La2NiVO6 [P21/c] was studied in PBE+U, where its unit-cell volume (Z = 2) equals 246.6 Å³.
Within r²SCAN, trigonal Cu3InO6 [P-3m1] is found to have a volume of the unit cell (10 atoms) of 109.9 Å³ and a volume per atom of 10.99 Å³.
rock-salt BaO [Fm-3m] was studied in SevenNet-0 (machine-learned potential), where its cell volume V equals 176.2 Å³, its number of atoms in the cell equals 8 and its volume per atom equals 22.03 Å³.
tetragonal ordered PbGe0.5Sn0.5 [P-4m2] was studied in PET-OMAD-S (machine-learned potential), where its conventional cell volume (4 atoms) equals 139.2 Å³ and its volume per atom equals 34.80 Å³.
Within r²SCAN, monoclinic Ca2Cu3Si [Cm] is found to have a cell volume of 219.4 Å³ and a number of atoms in the cell of 12.
monoclinic Mn6Ga2Ge [C2/m] was studied in r²SCAN, where its volume of the unit cell equals 259.7 Å³ and its number of atoms in the cell equals 18.
hexagonal Y2ScAlO6 [P-6m2] was studied in GGA-PBEsol, where its conventional cell volume equals 125.2 Å³ and its number of atoms in the cell equals 10.
tetragonal BaCa2MgPd [P4/mmm] was studied in r²SCAN, where its volume of the conventional unit cell (Z = 1) equals 172.5 Å³.
Within DFT-LDA, rhombohedral KYS2 [R-3m] is found to have a volume of the conventional unit cell (hexagonal axes) of 288.2 Å³ and a number of atoms in the cell of 12.
trigonal MnNbP2 [P-3m1] was studied in SevenNet-0 (machine-learned potential), where its conventional cell volume (4 atoms) equals 59.73 Å³.
Within GGA-PBEsol, monoclinic ScGa2B3N6 [Cm] is found to have a unit-cell volume (Z = 2) of 212.8 Å³ and a volume per atom of 8.868 Å³.
monoclinic Zn3(PO4)2 [P2_1/c] was studied in r²SCAN, where its cell volume V equals 291.2 Å³, its number of formula units Z equals 2 and its volume per atom equals 11.20 Å³.